DFT results

With r2SCAN meta-GGA, we obtain for the GaZnCo₂ (101) surface (space group I4/mmm) (outermost layer half a plane of Zn, subsurface Co) a surface energy of 2.06 J/m².
With r2SCAN meta-GGA, we obtain for YCoAs2 (space group P4/nmm) a volume of 18.2 Å³ per atom.
With r2SCAN+rVV10, we obtain for electron self-trapping in Al₂Cu₂Te₃Se (space group C2) (remark: no self-trapped carrier was found) a trapping energy of 0.00 eV.
With HSE06, on the structure from r2SCAN, of the electrons alone, at long wavelengths, we obtain for GaN (space group Pm3̄n) a birefringence in HSE06 of 0.000 and a refractive index in HSE06 of 2.080. Experimentally, GaN (hexagonal, P63mc) has a refractive index of 2.4.
With r2SCAN+U, we obtain for ZnCrSiO5 (space group P-1) an energy above hull of 90 meV/atom and a density of 4.39 g/cm³.
Calculations on 2H delafossite AlCuO₂ (uniaxial [11̄00] strain of -4.5%, laterally clamped) with MS-B86bl yield an energy relative to the unstrained cell of 21.71 meV/atom and a uniaxial stress, positive in tension of -15.20 GPa.
Calculations on PbCo₄Sc₅ (space group P4/mmm) with LDA (VWN) yield a net magnetic moment of 0.00 μB per atom.
Calculations on HfFr₂Te₃O₁₂ (space group R3̄m) with HSE06 hybrid DFT yield a theoretical least direct gap of 3.81 eV, a theoretical band gap with spin-orbit coupling of 3.32 eV and a theoretical least direct gap with spin-orbit coupling of 3.73 eV.
With r2SCAN meta-GGA, we obtain for HfRh₂Ba₃O₉ (space group P3̄m1) a site moments (Rh) of 0.49 μB.
Calculations on the MnCr₃Zr₂ (110) surface (space group C2/m) (outermost layer half a plane of Cr, subsurface Zr) with r2SCAN meta-GGA yield a moment within spheres of topmost atoms (Cr) of 3.55 μB and a moment within spheres of topmost atoms (Mn) of 3.30 μB.
Calculations on Co2NiPt3Cu6 (space group C2/m) with r2SCAN meta-GGA yield a density of 12.52 g/cm³, a mean distance to the nearest neighbour of 2.537 Å, a lattice constant a of 4.562 Å, a lattice constant b of 7.905 Å, a lattice constant c of 8.545 Å and a β of the conventional cell of 100.4 °.
Calculations on NaLi2LaP2 (space group P-3m1) (at 600 K) with r2SCAN meta-GGA yield a lattice thermal conductivity (a) of 1.7 W/(m K), a lattice thermal conductivity (b) of 1.7 W/(m K) and a lattice thermal conductivity (c) of 0.94 W/(m K).